Calculated properties

Mg2Zn5STe6 (Cm)
functional: HSE06
computed band gap E_g: 2.07 eV

(210) Ir2Ta surface (Pnma)
functional: LDA
specific surface energy: 2.87 J m⁻²

monoclinic Ga2S3 (Cc), interstitial H
functional: r²SCAN with HSE06 band edges
(+/−) level relative to the valence band maximum: 2.04 eV
(+/−) level's depth below the conduction band minimum: 0.91 eV

(100) Ga3Ti2 surface (P4/m), 15.5 Å film
functional: GGA-PBEsol
computed band gap E_g: 0.00 eV

CoPd5Ge3 (Amm2), double counting: fixed, bands: pbesol, kelvin: 600
functional: PBEsol+DMFT at 600 K with a fixed double counting
magnetic-ion character at the poorer band edge in DMFT, set to 0 if gapless or if a wide band determines the gap: 0.00 %

double perovskite TaInSr2O6, indium-site vacancy, in the growth that favours it most
functional: r²SCAN with HSE06 band edges
defect formation enthalpy with the Fermi energy at midgap: 0.55 eV

Al2Pd5Ca3 (P4/mbm)
functional: r²SCAN
density of electronic states at ε_F: 0.48 per eV per atom

Ge3As2Te6 (R-3m)
functional: r²SCAN+rVV10
Bader volume averaged over Ge sites: 19.7 Å³
Bader volume averaged over As sites: 21.1 Å³
Bader volume averaged over Te sites: 32.8 Å³